Computed values

At the r2SCAN level, ScIrPtZn [Pmmm] shows an electronic density of states N(EF) with SO coupling of 0.17 per eV per atom and a cohesion energy calculated with SO coupling of 5.13 eV atom⁻¹.